With r2SCAN, we obtain for Ra2Sr2SiGe in P-4m2, #115 a density of 4.743 g/cm³, a mean NN distance of 3.452 Å, an a-axis lattice constant of 5.649 Å, a c-axis lattice parameter of 7.987 Å and an average of the 4 shortest interatomic distances from the Ra site of 3.459 Å.
With r2SCAN, we obtain for Y4AgGa3 in P63/mmc, #194 a density of 5.48 g/cm³, a decomposition energy ΔEd (compound minus competing phases) of 240 meV per atom, an energy of cohesion of 3.90 eV/atom and a DOS(EF) of 0.83 per eV per atom.
Calculations on tetragonal perovskite NaTaO3 with r2SCAN yield a density of 7.05 g/cm³, a decomposition energy ΔEd (compound minus competing phases) of 9 meV per atom and an energy of cohesion of 6.38 eV/atom. As measured, NaTaO3 (perovskite type, Pnma) has a density of 7.119 g/cm³ (X-ray cell volume).
Calculations on Sc2Ir6C in Fm-3m, #225 with r2SCAN yield a density of 16.39 g/cm³, a decomposition energy ΔEd (compound minus competing phases) of -72 meV per atom, an energy of cohesion of 7.15 eV/atom and a DOS(EF) of 0.32 per eV per atom.
Calculations on AgSc2O2(PO4) in P-1, #2 with r²SCAN+rVV10 yield a density of 4.55 g/cm³, a decomposition energy ΔEd (compound minus competing phases) of 48 meV per atom and an energy of cohesion of 6.12 eV/atom.
Calculations on melt-quenched amorphous InAsTeSe (atomic ratio In:As:Te:Se = 14:5:9:72) with r²SCAN+rVV10 (remark: a learned potential made the glass) yield a density of 4.95 g/cm³.
With r2SCAN, we obtain for Hf4GaN2 in Cmcm, #63 a density of 12.89 g/cm³, a decomposition energy ΔEd (compound minus competing phases) of 51 meV per atom, an energy of cohesion of 6.71 eV/atom and a DOS(EF) of 0.31 per eV per atom.
Calculations on Ba3WInP4 in P21/c, #14 with r2SCAN yield a density of 4.66 g/cm³, a decomposition energy ΔEd (compound minus competing phases) of 110 meV per atom and an energy of cohesion of 4.22 eV/atom.